iron monoaluminide (FeAl) (Pm-3m, #221) by PET-OMATPES (a learned potential that was trained on r2SCAN), at its own relaxed structure and not DFT's → cell volume V (2 atoms) 23.06 Å³
Ag4P2O7 (P1) by DFT-r2SCAN → volume of the conventional unit cell 184.1 Å³, number of formula units Z 1